First-principles data

We ran r2SCANh on NaBeP (space group P4/nmm) and found that its volume is 15.7 Å³/atom.